CdHgS2 (Pmc21)
functional: PET-OMAD-S (machine-learned potential)
cell volume: 200.1 Å³
number of formula units Z: 2

MoNbN2 (Pmm2, no. 25)
functional: PET-OMat-S (machine-learned potential)
unit-cell volume: 42.45 Å³
number of atoms in the cell: 4

VTaMo2C4 (R-3m, no. 166)
functional: HSE06
cell volume (hexagonal axes): 239.9 Å³
number of atoms in the cell: 24

YPuN2 (R-3m)
functional: r²SCAN
volume of the conventional unit cell (hexagonal axes, 12 atoms): 179.2 Å³

tetragonal KHF2
functional: r²SCAN
conventional cell volume: 212.2 Å³
number of atoms in the cell: 16

Cu3RhMg2 (R-3m, no. 166)
functional: r²SCAN
volume of the conventional unit cell (hexagonal axes, Z = 3): 259.9 Å³

Sc4Pt2CuZn (C2/m)
functional: PBEsol
unit cell volume: 275.5 Å³
number of atoms in the cell: 16

Ca4Sr2TeSe5 (C2, no. 5)
functional: r²SCAN
unit-cell volume (24 atoms): 690.5 Å³

In4Ag5Sr2 (Fmmm, no. 69)
functional: r²SCAN
volume of the conventional unit cell: 1102 Å³
number of formula units Z: 4

TaLaBa2O6 (R-3, no. 148)
functional: SevenNet-l3i5 (machine-learned potential)
unit cell volume (hexagonal axes): 497.9 Å³
number of formula units Z: 3
volume per atom: 16.60 Å³

GdAu4In (F-43m)
functional: PBE
unit cell volume: 503.3 Å³
number of formula units Z: 4

BiCsSe2 (P2_1/c, no. 14)
functional: r2SCAN+rVV10
volume of the conventional unit cell (Z = 4): 583.0 Å³

Ga3Co3Fe3Ti2Hf (Imm2, no. 44)
functional: r²SCAN
volume of the unit cell (24 atoms): 296.8 Å³

Au2Mo3 (I4/mmm, no. 139)
functional: PET-MAD-S 1.6 (machine-learned potential)
cell volume (10 atoms): 163.8 Å³

Zn2Au2LaCd (P-3m1, no. 164)
functional: SevenNet-0 (machine-learned potential)
volume of the conventional unit cell: 126.8 Å³
number of formula units Z: 1

Au3Ni5 (Cmmm, no. 65)
functional: r²SCAN
cell volume: 211.4 Å³
number of atoms in the cell: 16
volume per atom: 13.21 Å³

TaHf2C2N (P-3m1, no. 164)
functional: PBEsol
unit-cell volume: 68.94 Å³
number of formula units Z: 1

Ni2FeO4 (Fd-3m, no. 227)
functional: SevenNet-0 (machine-learned potential)
cell volume: 585.1 Å³
number of formula units Z: 8

Ir3Ru3ZrHf2Sc3 (Imm2, no. 44)
functional: PBEsol
cell volume: 394.7 Å³
number of atoms in the cell: 24
volume per atom: 16.45 Å³

SiBr2 (Pnma, no. 62)
functional: r2SCAN+D4
cell volume V: 394.9 Å³
number of atoms in the cell: 12

TiGeO4 (Cmmm, no. 65)
functional: PBEsol
unit cell volume: 119.1 Å³
number of atoms in the cell: 12

VWTa2Te8 (P3m1, no. 156)
functional: rev-vdW-DF2
conventional cell volume (Z = 1): 313.0 Å³

La2TeH4 (R-3m, no. 166)
functional: mBEEF
unit-cell volume (hexagonal axes, Z = 3): 353.5 Å³

NbZrN2 (Pmma, no. 51)
functional: MS-B86bl
volume of the unit cell (Z = 2): 90.63 Å³